compound	space group	case	method	remark	result
monoclinic Li5CuO4	C2/m, monoclinic	under biaxial strain of -0.5% in the (100) plane	MACE-MPA-0 (machine-learned potential)	-	lowest optical phonon at the zone centre (negative if imaginary) 242.2 cm⁻¹
LaAlO3	P-1	-	r2SCAN + SOC	-	valence spin splitting 0.00 meV; valence spin splitting coefficient α 0.00 eV Å; conduction spin splitting 0.00 meV; conduction spin splitting coefficient α 0.00 eV Å
GaAl4Sb5	Imm2	-	r2SCAN+rVV10	-	energy above hull 2 meV/atom; cohesive energy 3.43 eV/atom; density 4.50 g/cm³; formation energy with spin-orbit coupling -0.228 eV/atom
hexagonal YScPt4Ga2	P-6m2, hexagonal	-	r²SCAN	-	plasma frequency 4.72 eV; rms Fermi velocity 5.57 ×10⁵ m/s; resistivity times mean free path 13.6 ×10⁻¹⁶ Ω m²; lowest plasma frequency 3.53 eV; highest plasma frequency 5.21 eV; resistivity times mean free path along best axis 11.4 ×10⁻¹⁶ Ω m²
PtRhO4	I41md	-	r²SCAN	-	states at the Fermi level 0.37 per eV per atom
triclinic BaCo(CO3)2	P-1, triclinic	-	r2SCAN+U	-	mean spins with what they induce (Co) 3 μB
InAl2P2Sb	Cm	-	GGA-PBEsol	-	lowest optical phonon at the zone centre (negative if imaginary) 64.43 cm⁻¹
Cr2WMoN4	P3m1	Sn substituting for Cr (site 2 of 4), 25% Sn	GGA-PBEsol	doubtful	density of states within about 0.4 eV of the Fermi level 0.519 states/eV per atom; spin polarisation near the Fermi level 12.89 %; net spin moment of the cell 2.44 μB; largest spin moment on one atom 1.954 μB
monoclinic yttrium carbodiimide	C2/m, monoclinic	Si(N) defect, 4i site at (0.31, 0, 0.67)	r2SCAN with HSE06 band edges	further charges may be stable	transition level above valence band (+3/+2) 1.62 eV; transition level below conduction band (+3/+2) 1.95 eV; transition level above valence band (+2/+1) 1.82 eV; transition level below conduction band (+2/+1) 1.75 eV; transition level above valence band (+1/-1) 2.12 eV; transition level below conduction band (+1/-1) 1.45 eV
Pnma SrZrO3(001) on P-4m2 InGaP2(100) [zincblende (110)]	-	-	r2SCAN+rVV10 with HSE06 band edges	-	valence offset (film less substrate) -2.88 eV; conduction offset (film less substrate) 0.64 eV
hexagonal KBrF2	P63/mmc, hexagonal	-	r²SCAN	-	static dielectric constant 5.2
tetragonal RaFe2S4	I4/m, tetragonal	-	r²SCAN	-	calculated band gap 1.29 eV
double perovskite Ca2AlTaO6	-	-	r2SCANh, of the electrons alone, at long wavelengths	-	birefringence 0.013; refractive index 1.960
tetragonal SrRh2B2N	I4/mmm, tetragonal	-	MS2	-	density of states within about 0.2 eV of the Fermi level 0.247 states/eV per atom
SrCuBr3	Pna21	-	r2SCAN+rVV10	-	energy above hull 39 meV/atom; cohesive energy 3.66 eV/atom; density 4.71 g/cm³
triclinic AgFe2Br6Cl2	P-1, triclinic	-	r2SCAN+U+rVV10 shifted to the HSE06 gap	-	calculated onset above band gap 0.05 eV; onset of direct absorption at 10 per μm 1.36 eV; direct absorption at 589 nm 7.3 per μm; efficiency of an ideal solar cell 0.5 μm thick by direct absorption 31.2 %
monoclinic Y2Pd3Au2	C2/m, monoclinic	-	r²SCAN	-	reflectance (450 nm) 41 %; reflectance (550 nm) 45 %; reflectance (633 nm) 48 %; reflectance (650 nm) 49 %
wurtzite beryllium selenide	-	-	a fit to the RPA's screening (on r2SCAN's bands)	-	inverse range of the screening 1.27 Å⁻¹
rhombohedral CePuO4	R-3m, rhombohedral	-	r²SCAN	-	sizes of spin moments (with spin-orbit coupling, Pu) 3.47 μB; net spin moment (with spin-orbit coupling) 3.84 μB per formula unit
tetragonal CsRb2CdH5	I4/mcm, tetragonal	Va(H) defect, multiplicity 4, Wyckoff letter c, fractional position 0, 0, 0	HSE	further charges may be stable	transition level above valence band (+1/0) 2.62 eV; transition level below conduction band (+1/0) 1.17 eV
high-temperature yttrium borohydride	-	Y(i) defect	HSE	-	transition level above valence band (+3/+2) 2.60 eV; transition level below conduction band (+3/+2) 3.29 eV; transition level above valence band (+2/+1) 4.13 eV; transition level below conduction band (+2/+1) 1.76 eV; transition level above valence band (+1/0) 4.82 eV; transition level below conduction band (+1/0) 1.07 eV
GeSeS	P21/c	S vacancy	the study of a defect in DD-RSH-CAM (with r2SCAN+rVV10's lattice and size correction)	-	defect's acceptor level by DD-RSH-CAM, above the valence-band top 2.79 eV; defect's deepest level by DD-RSH-CAM, from the nearer band edge 0.72 eV; anion vacancy's donor level below the conduction-band bottom, by DD-RSH-CAM 2.82 eV
rhombohedral Ge3Sc2Se3Te3	R3m, rhombohedral	under biaxial strain of +2.4% in the (0001) plane	rev-vdW-DF2	-	calculated band gap 0.00 eV
monoclinic Rb2NpO2Cl4	C2/m, monoclinic	-	r2SCAN+rVV10	-	electron mass (along b) 2.4 m_e